optB88-vdW run on tetragonal LaCuZnGe₂ (I4̄m2, No. 119) finished: average volume per atom = 19.2 Å³ per atom